First-principles data

r2SCAN+D3(BJ) predicts that orthorhombic cadmium magnesium selenide CdMg₂Se₃ in Immm, orthorhombic has a unit cell volume of 252.0 Å³, a number of atoms in the cell of 12 and a volume per atom of 21.00 Å³.
DFT (r2SCAN) gives TlNbO3 in P4mm a unit cell volume of 80.50 Å³ and a number of formula units Z of 1.
DFT (PBEsol) predicts that monoclinic intermetallic Fe₃Pt₂Pd₃Cu₄ in P2/m, monoclinic (remark: not the ground state) has a unit cell volume of 156.6 Å³ and a number of formula units Z of 1.
DFT (r2SCAN) predicts that rhombohedral yttrium zirconium titanium oxide Y₁₆Zr₁₅TiO₅₆ in R3̄m, rhombohedral has a unit cell volume (hexagonal axes, 264 atoms) of 3443 Å³.